Calculated properties

Within r2SCAN+rVV10, C8H6N4O2 (P21/c) is found to have an electron DOS effective mass of 6.5 m₀, an effective conduction band density of states (300 K) of 4.1e+20 cm^-3, an energy separation to the next conduction band of 0.00 eV, a m$_{h}$ of 2.9 m₀, a valence band DOS mass of 7.0 m₀ and an effective density of states in the valence band at 300 K of 4.6e+20 cm^-3.

CsAg2P2Se6 (P-1) was studied in r2SCAN+rVV10, where its electric field gradient V$_{zz}$ at P equals -0.58 ×10²¹ V/m² and its asymmetry parameter of the electric field gradient at P equals 0.72.

single-layer SnS$_{2}$ in contact with 1T-TaSe$_{2}$ was studied in r2SCAN+rVV10, where its unrelaxed separation energy per unit area equals 0.237 J/m2, its interface distance d equals 3.40 Å and its WF of the contact equals 4.82 eV.

Within r2SCAN, Li$_{3}$C$_{20}$Cl (Cmmm) is found to have a formation enthalpy of -0.16 eV atom⁻¹.